First-principles data

AuCr4S8 (space group F-43m) / r2SCAN / colour CIELAB (L*): 60 / colour CIELAB (a*): -3 / colour CIELAB (b*): -9 / colour CIELAB (C*): 9
TbCo2B2 (space group I4/mmm) / r2SCAN / colour CIELAB (L*): 75 / colour CIELAB (a*): 0.00 / colour CIELAB (b*): 9 / colour CIELAB (C*): 9
Ti3MoPd (space group Cmcm) / r2SCAN / colour CIELAB (L*): 83 / colour CIELAB (a*): 1 / colour CIELAB (b*): 2 / colour CIELAB (C*): 2
SrPdZn2Ge (space group Imm2) / r2SCAN / colour CIELAB (L*): 81 / colour CIELAB (a*): -2 / colour CIELAB (b*): 1 / colour CIELAB (C*): 3
Ca5Ag2Ga (space group I4/mcm) / r2SCAN / colour CIELAB (L*): 86 / colour CIELAB (a*): 0.00 / colour CIELAB (b*): 0.00 / colour CIELAB (C*): 0.00
Pd6BiSb (space group P4/mmm) / r2SCAN / colour CIELAB (L*): 84 / colour CIELAB (a*): 1 / colour CIELAB (b*): 2 / colour CIELAB (C*): 3
CaPd5Bi2 (space group Immm) / r2SCAN / colour CIELAB (L*): 79 / colour CIELAB (a*): 1 / colour CIELAB (b*): 4 / colour CIELAB (C*): 4
manganese diboride (space group Immm) / r2SCAN / colour CIELAB (L*): 75 / colour CIELAB (a*): -2 / colour CIELAB (b*): 2 / colour CIELAB (C*): 3
Y2MgSi2 (space group P4/mbm) / r2SCAN / colour CIELAB (L*): 75 / colour CIELAB (a*): -2 / colour CIELAB (b*): 0.00 / colour CIELAB (C*): 2
Y5Sb4Te (space group I4/m) / r2SCAN+rVV10 / colour CIELAB (L*): 68 / colour CIELAB (a*): -1 / colour CIELAB (b*): 1 / colour CIELAB (C*): 1
Ta5AlGe2 (space group I4/mcm) / r2SCAN / colour CIELAB (L*): 76 / colour CIELAB (a*): -1 / colour CIELAB (b*): 4 / colour CIELAB (C*): 4
ordered Hf0.25Ti0.75As (space group P3m1) / r2SCAN / colour CIELAB (L*): 73 / colour CIELAB (a*): 1 / colour CIELAB (b*): 4 / colour CIELAB (C*): 4